DFT results

## L12 Fe3Pd in Pm-3m
DFT (PBE) results
volume of the unit cell (Z = 1): 51.87 Å³

## anti-CdCl2-type Cs2O in R-3m
r2SCAN meta-GGA results
volume of the unit cell (hexagonal axes, 9 atoms): 309.0 Å³
volume per atom: 34.33 Å³

## cobalt nickel boride (CoNi3B4) in Cm
DFT (PBEsol) results
volume of the unit cell: 124.3 Å³
number of atoms in the cell: 16

## Sr-Y-Zn compound SrYZn in P4/nmm
MACE-MPA-0 (machine-learned potential) results
volume of the unit cell (6 atoms): 195.6 Å³

## MnFeO3 in Pnma
r2SCAN meta-GGA results
volume of the unit cell (20 atoms): 221.6 Å³

## HgZnTe2 in P63mc
Stillinger-Weber (force field) results
volume of the unit cell (8 atoms): 247.0 Å³
volume per atom: 30.87 Å³

## Mo-Co compound MoCo2 in Fd-3m
DFT (PBE) results
volume of the unit cell (Z = 8): 290.2 Å³

## Ag-In-Bi compound AgInBi in Immm
DFT (PBEsol) results
volume of the unit cell (12 atoms): 289.8 Å³